First-principles data

When Na$_{7}$BiO$_{6}$ (space group C2/m) is calculated with r²SCAN shifted to the HSE06 gap, the onset of direct absorption at 1 per μm is 3.14 eV, the theoretical onset above band gap is 0.39 eV, the onset of direct absorption at 10 per μm is 3.51 eV, the direct absorption at 589 nm is 0.00 per μm and the efficiency of an ideal solar cell 0.5 μm thick by direct absorption is 3.0 %.
When Y3RhPt (space group P21/c) is calculated with DFT-r2SCAN, the mean Bader basin volume (Y) is 17.9 Å³, the mean Bader basin volume (Rh) is 32.4 Å³ and the mean Bader basin volume (Pt) is 36.5 Å³.
We ran DFT-r2SCAN on YNi$_{5}$Si$_{3}$ (space group Pnma) and found that its bulk modulus is 178 GPa.
When IrAg$_{7}$ (space group Fm-3m) is calculated with DFT-r2SCAN, the lowest optical phonon at the zone centre (negative if imaginary) is 75.79 cm⁻¹.
When electrons in the conduction band of BiN$_{2}$F$_{3}$ (space group P2$_{1}$/m) is calculated with HSE06 + SOC, the highest power factor over relaxation time (300 K) is 23 ×10¹⁰ W/(m K² s), the highest power factor over relaxation time (600 K) is 36 ×10¹⁰ W/(m K² s) and the highest power factor over relaxation time (900 K) is 41 ×10¹⁰ W/(m K² s).
When WVS₄ (space group No. 8) is calculated with vdW-DF-cx, the volume is 17.1 Å³/atom.
We ran r²SCAN+rVV10 with HSE06 band edges on F-43m ZnS(111)A on P-3m1 MgBr2(0001) and found that its valence offset (film less substrate) is 0.989 eV and its conduction offset (film less substrate) is -1.07 eV.
We ran DFT-r2SCAN on KAl(BH$_{4}$)$_{4}$ (space group Fddd) and found that its field gradient Vzz (K) is -0.94 ×10²¹ V/m², its field gradient's asymmetry (K) is 0.12, its quadrupole coupling size (K) is 1.37 MHz, its highest NQR line (K) is 0.686 MHz, its field gradient Vzz (Al) is 1.27 ×10²¹ V/m² and its field gradient's asymmetry (Al) is 0.01.